Simulation summary

At the HSE06 level, a N–Ge defect pair (N_O–Ge_Zr) in monoclinic ZrO2 [P2_1/c] (remark: the host may rearrange around Ge_Zr–N_O(+7); Ge_Zr–N_O(+7) may not be converged; Ge_Zr–N_O(+5) has rearranged away from the named sites) shows a transition level above valence band (+7/+5) of 0.40 eV and a transition level below conduction band (+7/+5) of 4.81 eV.

At the r2SCAN+U level, Fe1 Mg1 Nd2 O6 [P2_1/c] (remark: 4f levels left out) shows an energy above hull of 21 meV/atom, a density of 6.55 g/cm³ and a net moment without 4f moments of 0.00 μB per formula unit.

At the r2SCAN level, Ba2CoN2 [C2/m] shows a mean Bader basin volume (Ba) of 26.6 Å³, a mean Bader basin volume (Co) of 15.8 Å³ and a mean Bader basin volume (N) of 16.5 Å³.

At the r2SCAN level, Al3 Hf2 Mo1 [R-3m] (remark: metallic, and in good metals electrons carry most of the heat) shows an electronic thermal conductivity by Wiedemann Franz at 300 K of 21 W/(m K), a bulk over shear modulus of 1.47, a longitudinal sound speed of 5.76 km/s, a transverse sound speed of 3.44 km/s, a mean sound speed of 3.80 km/s, a Debye temperature of 437 K and a minimum lattice thermal conductivity of 1.0 W/(m K).

According to r2SCAN+rVV10, Al2 Mg1 Se1 Te3 [P1] (at 600 K) has a lattice thermal conductivity within one 100 nm grain (a) of 1.6 W/(m K), a lattice thermal conductivity within one 100 nm grain (b) of 1.6 W/(m K) and a lattice thermal conductivity within one 100 nm grain (c) of 2.0 W/(m K).

According to r2SCAN+U, Mg1 Mn1 O7 P2 [P-1] has a mean Bader basin volume (Mg) of 5.2 Å³, a mean Bader basin volume (Mn) of 11.0 Å³, a mean Bader basin volume (P) of 2.8 Å³ and a mean Bader basin volume (O) of 14.9 Å³.

At the r2SCAN level, Cu1 Ga2 Ni1 Rh4 [P4/mmm] shows a reflectance (450 nm) of 56 %, a reflectance (550 nm) of 58 %, a reflectance (633 nm) of 61 % and a reflectance (650 nm) of 61 %.

According to r2SCAN+rVV10 with HSE06 band edges, TaS2/single-layer MoTe2 (remark: this method failed a lab check: a barrier's change between two contacts, against spectra) has an electron barrier of 1.394 eV and a hole barrier of -0.018 eV.

According to r2SCAN+rVV10 shifted to the HSE06 gap, Cl2 O2 S1 [Fdd2] has a refractive index at 589 nm (along a) of 1.77, a refractive index at 589 nm (along b) of 1.66 and a refractive index at 589 nm (along c) of 1.72.

According to r2SCAN, 211 MAX phase V2AlC has a unscreened plasma energy of free electrons of 4.07 eV, a least unscreened plasma energy over polarisations of 2.21 eV, a lowest plasmon of 13.40 eV, a sunlight absorbed by an opaque piece of 49 %, a daylight through a 10 nm film of 26 % and a width of hyperbolic range of 0.00 eV.

According to TASK, ordered Y2Te0.5S2.5 [C2/m] has a calculated excess of the least direct gap over the band gap in TASK of 0.00 eV.

At the HSE06 level, Au1 F2 Li1 [R-3m] shows a calculated band gap of 2.34 eV.